CaPt5P (P4/mmm) by r2SCAN → Ca 3d projected DOS at the Fermi level (states/eV per Ca atom) 0.077, Pt 5d projected DOS at the Fermi level (states/eV per Pt atom) 0.33, P 3p projected DOS at the Fermi level (states/eV per P atom) 0.15
orthorhombic La$_{2}$IrSn (Cmcm) by r2SCAN → La 5d projected DOS at the Fermi level (states/eV per La atom) 0.48, La 4f projected DOS at the Fermi level (states/eV per La atom) 0.059, Ir 5d projected DOS at the Fermi level (states/eV per Ir atom) 0.16, Sn 5s projected DOS at the Fermi level (states/eV per Sn atom) 0.022, Sn 5p projected DOS at the Fermi level (states/eV per Sn atom) 0.51
monoclinic Na$_{2}$MnV$_{2}$S$_{6}$ (C2/m) by r2SCAN → Mn 3d projected DOS at the Fermi level (states/eV per Mn atom) 0.018, V 3d projected DOS at the Fermi level (states/eV per V atom) 0.88, S 3p projected DOS at the Fermi level (states/eV per S atom) 0.12
orthorhombic La$_{4}$RhGe$_{3}$ (Pmm2) by r2SCAN → La 5d projected DOS at the Fermi level (states/eV per La atom) 0.76, La 4f projected DOS at the Fermi level (states/eV per La atom) 0.092, Rh 4d projected DOS at the Fermi level (states/eV per Rh atom) 0.27, Ge 4s projected DOS at the Fermi level (states/eV per Ge atom) 0.033, Ge 4p projected DOS at the Fermi level (states/eV per Ge atom) 0.36